1. ZrRh4Zn3 in P4/mmm: DFT (r2SCAN) field gradient Vzz (Zr) 0.29 ×10²¹ V/m², field gradient's asymmetry (Zr) 0.00, quadrupole coupling size (Zr) 1.24 MHz, highest NQR line (Zr) 0.371 MHz, field gradient Vzz (Rh) -2.93 ×10²¹ V/m², field gradient's asymmetry (Rh) 0.44
2. Sr2ScPaS6 in P2_1/c: r2SCAN+rVV10 field gradient Vzz (Sr) -3.19 ×10²¹ V/m², field gradient's asymmetry (Sr) 0.26, quadrupole coupling size (Sr) 23.6 MHz, highest NQR line (Sr) 3.91 MHz, field gradient Vzz (Sc) 0.88 ×10²¹ V/m², field gradient's asymmetry (Sc) 0.22
3. CsBa2UO5 in Immm: r2SCAN+U field gradient Vzz (Cs) 16.0 ×10²¹ V/m², field gradient's asymmetry (Cs) 0.28, quadrupole coupling size (Cs) 1.33 MHz, highest NQR line (Cs) 0.282 MHz, field gradient Vzz (Ba) 9.79 ×10²¹ V/m², field gradient's asymmetry (Ba) 0.29
4. Fe6AlSn in P4/mmm: DFT (r2SCAN) field gradient Vzz (Al) 0.09 ×10²¹ V/m², field gradient's asymmetry (Al) 0.00, quadrupole coupling size (Al) 0.321 MHz, highest NQR line (Al) 0.096 MHz, field gradient Vzz (Sn) 1.60 ×10²¹ V/m², field gradient's asymmetry (Sn) 0.00